CaMgHgF6 (P42nm); r2SCAN shifted to the HSE06 gap; onset of direct absorption at 1 per μm 5.55 eV; theoretical onset above band gap 0.55 eV; onset of direct absorption at 10 per μm 6.53 eV; direct absorption at 589 nm 0.00 per μm; efficiency of an ideal solar cell 0.5 μm thick by direct absorption 0.0 %